[r²SCAN+rVV10] AgGaTe2(110)/GaSb(110) stack: work of separation (WoS) = 1.00 J/m^2, shortest interatomic distance across the interface = 2.64 angstrom, interface dipole Δ = 0.08 eV
[r²SCAN+rVV10] P21/m V2O5(001) on C2/c BeP2(11-1): work of interfacial separation = 1.38 J/m^2, shortest interatomic distance across the interface = 1.55 angstrom, interface dipole Δ = 2.05 eV
[r²SCAN+rVV10] Cu2SnTe3(010)/Cu(110) stack, coincidence cell 4: work of interfacial separation = 1.58 J/m^2, shortest interatomic distance across the interface = 2.47 angstrom, contact potential difference = 0.0411 eV
[r²SCAN+rVV10] Fm-3m NaI(110) on P63/mmc MoSe2(0001): work of interfacial separation = 0.221 J/m^2, shortest interatomic distance across the interface = 3.45 angstrom, interface dipole Δ = 0.0562 eV
[r²SCAN+rVV10] Pb(111)/Cu2O(111) stack (remark: this method failed a lab check: work of separation): work of interfacial separation = 1.21 J/m^2
[r²SCAN+rVV10] Sn(100) on TaN-terminated ε-TaN-structured TaN(0001): work of separation (WoS) = 1.23 J/m^2, work of adhesion (capped at twice the metal surface energy) = 1.19 J/m^2, Young–Dupré contact angle = 0 degrees, equilibrium interface separation deq = 2.32 angstrom
[r²SCAN+rVV10] TiO2(101) (I4_1/amd)/PbSe(110) stack: work of interfacial separation = 0.40 J/m^2, shortest interatomic distance across the interface = 2.53 angstrom, interface dipole Δ = 0.53 eV
[r²SCAN+rVV10] BaSb2O6(11-20)/SrAgP(10-12) stack: work of interfacial separation = 1.58 J/m^2, shortest interatomic distance across the interface = 1.64 angstrom, interface dipole Δ = 1.33 eV
[r²SCAN+rVV10] P63/mmc Ti2AlN(0001) on Fm-3m CoSi2(110), fit 3: work of interfacial separation = 4.91 J/m^2, shortest interatomic distance across the interface = 2.29 angstrom, contact potential difference = -0.105 eV
[r²SCAN+rVV10] Cu(110)/BaSiN2(010) stack, coincidence cell 2 (remark: this method failed a lab check: work of separation): work of interfacial separation = 0.948 J/m^2
[r²SCAN+rVV10] Fm-3m TaC(100) on P63/mmc Pr(0001): work of interfacial separation = 2.64 J/m^2, shortest interatomic distance across the interface = 2.57 angstrom, contact potential difference = 0.31 eV
[r²SCAN+rVV10] R-3m Sr3P2O8(0001) on Pm-3m SrTiO3(100): work of interfacial separation = 0.872 J/m^2, shortest interatomic distance across the interface = 2.10 angstrom, interface dipole Δ = -2.14 eV